Simulation summary

Formula & Space group & System & Theory & Remark & Result \\
\hline
cubic Y2O3 & Ia-3 & F on O's site next to N on O's site & r²SCAN & F_O–N_O(+5) may not be converged & metastable transition level above valence band (+5/+4) 0.13 eV \\
monoclinic zirconium(IV) oxide & P2₁/c & C(O)-Sr(Zr) associate & PBE0 & - & metastable transition level above valence band (+2/+1) 3.67 eV; metastable transition level above valence band (+1/0) 3.60 eV \\